DFT results

At the r²SCAN+rVV10 level, orthorhombic LiCl·H2O (Pmma, No. 51) shows a unit cell volume of 114.0 Å³, a number of atoms in the cell of 10 and a volume per atom of 11.40 Å³.
At the PET-OMAD-S (machine-learned potential) level, monoclinic GaScO3 (Cm, No. 8) shows a unit cell volume of 222.8 Å³ and a number of atoms in the cell of 20.
According to r2SCAN meta-GGA, hexagonal CoMoN2 (P63/mmc, No. 194) has a unit cell volume of 76.70 Å³ and a number of formula units Z of 2.
According to r2SCAN meta-GGA, CaYAgIn (F-43m) has a unit cell volume of 412.9 Å³ and a number of atoms in the cell of 16.
According to PET-OMAD-S (machine-learned potential), BeZnSe2 (P-4m2) has a unit cell volume (4 atoms) of 78.06 Å³.
At the r2SCAN meta-GGA level, tetragonal LaNd2SnO (P4/mmm, No. 123) shows a unit cell volume of 125.3 Å³ and a number of formula units Z of 1.
According to HSE06 hybrid DFT, monoclinic CsCl2 (C2/m, No. 12) has a unit cell volume of 514.6 Å³ and a number of atoms in the cell of 12.
According to DFT (PBEsol), monoclinic Y4AsSb2Se (P2/m, No. 10) has a unit cell volume (Z = 1) of 207.7 Å³ and a volume per atom of 25.96 Å³.
At the r2SCAN meta-GGA level, Zn5Te4Se (P3m1) shows a unit cell volume of 548.2 Å³, a number of formula units Z of 2 and a volume per atom of 27.41 Å³.
At the r²SCAN+D3(BJ) level, monoclinic Hf2Pt2S3Se5 (Cm, No. 8) shows a unit cell volume (24 atoms) of 530.0 Å³.
At the r²SCAN+rVV10 level, orthorhombic CaICl (Pnma, No. 62) shows a unit cell volume (Z = 4) of 410.3 Å³.
At the MACE-MPA-0 (machine-learned potential) level, cubic Sr2NbAgO6 (Fm-3m, No. 225) shows a unit cell volume of 565.6 Å³ and a number of atoms in the cell of 40.